First-principles data

crystal & space group & method & cell volume V (Z = 1) [Å³] & volume per atom [Å³] \\
\hline
trigonal Sn₂Pb₃Si₃ & P3m1, trigonal & MACE-MPA-0 (machine-learned potential) & 250.8 & 31.35 \\